Computed values

Compound	Space group	Theory	Absolute entropy at 298.15 K [J/(mol K)]
strontium nitride SrN2	I4/mmm, #139	DFT (PBEsol)	72.39